DFT results

Mg2TiAl [P4/mmm] by PBEsol -> cell volume (Z = 1) 72.43 Å³
orthorhombic La1 Sb3 Sn1 Ti3 [Fmm2, No. 42] by r2SCAN -> cell volume 1480 Å³, number of atoms in the cell 64